Calculated properties

crystal; space group; functional; remark; total magnetic moment per formula unit [μB]
Mn3Ti2Sc; #123; PBEsol; another spin order may be lower; 3.24
Cd12Zn3SnS16; I-43m; r2SCANh; -; 0.00
Mn2La3N5; #71; BEEF-vdW; not the ground state; 4.33
LaAg(IO3)4; Cc; r2SCAN+rVV10; -; 0.00
Ir2CaSi2; #129; r2SCAN; -; 0.00
Y2AgCuO4; P-4m2; r2SCAN; -; 0.00
BiVTe4; C2/m; PBE; another spin order may be lower; 1.32
GaCo2Ge2; #164; PBEsol; -; 0.00
MnCo2PdNi4; P-4m2; optPBE-vdW; another spin order may be lower; 8.81
Tl3AsSe3; #160; HSEsol; -; 0.00
Cl2O; #44; rev-vdW-DF2; -; 0.00
stannite-type SnMnCu2S4; -; PBEsol; other calculations of this phase find no net moment; 4.79
Ca3Fe2O5; P1; r2SCAN+U; -; 4.0
ZnPt2Li; #123; PBEsol; -; 0.00
Ir6TaHf; #225; r2SCAN; -; 0.00
Al8Rh4Ti3; #225; r2SCAN; -; 0.00
SrBiFeSnO6; R3; LDA+U; not the ground state; 5.0
OsLiP2O6; #160; r2SCAN; another spin order may be lower; 3.0
AlCaO2; #2; r2SCAN; the magnetic order is undecided; 0.05
MnTe; #194; TM; not the ground state; 4.10
Fe2S3; #148; LDA; another spin order may be lower; 0.57
Ni3Pt2Ru3Mn2; #123; PBEsol; "doubtful: a reported test of magnetic order or of stability may not show what is said of it; another spin order may be lower"; 6.01
HfY2Ca2CO2N2; #160; r2SCAN; -; 0.00
Sc2Ni3Ru; P63/mmc; r2SCAN; -; 0.46
Bi3Pb3K4Se10; #12; r2SCAN+rVV10; the magnetic order is undecided; 0.81
β-SnS; -; rev-vdW-DF2; -; 0.00
LaTeCl; #129; r2SCAN+rVV10; -; 0.00
In5CoTh; #123; r2SCAN; -; 0.00
Rh53Gd25; #146; r2SCAN; -; 174.24
Gd3OSF5; #6; r2SCAN; -; 0.00
half-Heusler BiPtDy; -; RPBE+U; other calculations of this phase find no net moment; 4.89
Ta5ZrB6C4; #166; r2SCAN; -; 0.00